Simulation summary

Crystal & Symmetry & System & Functional & Mean frequency-normalised phonon broadening at room temperature from HSE06 Boltzmann transport with one element's atomic mass artificially changed [%] & Relative coherence contribution to the lattice thermal conductivity at room temperature (BTE, HSE06, mass of one element modified) [%] & Γ_4ph/Γ_total of heat-carrying modes (300 K, BTE, HSE06, modified mass for one element) [%] & Λ50% of κL accumulation (300 K, BTE, HSE06, one element's mass changed) [nm] \\
\hline
Y3InN2 & P63/mmc & temperature: 300, mass of: In, mass: 27.0 & Boltzmann equation in the hybrid HSE06, with In's mass set to 27 & 1.35 & 2.04 & 12.1 & 26.8 \\